Calculated properties

* trigonal Ti₂HfC₃ in P3̄m1, No. 164: DFT-r2SCAN principal component of the electric field gradient at the hafnium site 1.93 ×10²¹ V/m², hafnium electric field gradient (EFG) asymmetry parameter 0.00, magnitude of C_Q(Hf) 157 MHz, position of the highest-frequency peak in the hafnium NQR spectrum 33.7 MHz, principal component of the electric field gradient at the titanium site -0.17 ×10²¹ V/m², titanium electric field gradient (EFG) asymmetry parameter 0.00
* Sc2NiGa8 in P4/mmm: DFT-r2SCAN principal component of the electric field gradient at the scandium site -0.28 ×10²¹ V/m², scandium electric field gradient (EFG) asymmetry parameter 0.00, magnitude of C_Q(Sc) 1.49 MHz, position of the highest-frequency peak in the scandium NQR spectrum 0.320 MHz
* La4PdCu in P4/mcc: DFT-r2SCAN principal component of the electric field gradient at the palladium site -4.19 ×10²¹ V/m², palladium electric field gradient (EFG) asymmetry parameter 0.00, magnitude of C_Q(Pd) 66.8 MHz, position of the highest-frequency peak in the palladium NQR spectrum 20.0 MHz
* monoclinic ScAgBaS₃ in P2₁/m, No. 11: DFT-r2SCAN principal component of the electric field gradient at the scandium site -1.81 ×10²¹ V/m², scandium electric field gradient (EFG) asymmetry parameter 0.85, magnitude of C_Q(Sc) 9.62 MHz, position of the highest-frequency peak in the scandium NQR spectrum 1.90 MHz
* trigonal BiY₃P₂ in P3̄m1, No. 164: r²SCAN+rVV10 principal component of the electric field gradient at the bismuth site -14.3 ×10²¹ V/m², bismuth electric field gradient (EFG) asymmetry parameter 0.00, magnitude of C_Q(Bi) 146 MHz, position of the highest-frequency peak in the bismuth NQR spectrum 24.3 MHz, principal component of the electric field gradient at the phosphorus site -0.39 ×10²¹ V/m², phosphorus electric field gradient (EFG) asymmetry parameter 0.00
* monoclinic Zn₉Ni₃Hf in C2/m, No. 12: DFT-r2SCAN principal component of the electric field gradient at the hafnium site 10.3 ×10²¹ V/m², hafnium electric field gradient (EFG) asymmetry parameter 0.79, magnitude of C_Q(Hf) 840 MHz, position of the highest-frequency peak in the hafnium NQR spectrum 168 MHz
* Ag8AuTe6 in R-3: r²SCAN+rVV10 principal component of the electric field gradient at the tellurium site -22.0 ×10²¹ V/m², tellurium electric field gradient (EFG) asymmetry parameter 0.96
* tetragonal GaCu₂BaSe₄ in I4̄2m, No. 121: DFT-r2SCAN principal component of the electric field gradient at the selenium site -25.0 ×10²¹ V/m², selenium electric field gradient (EFG) asymmetry parameter 0.01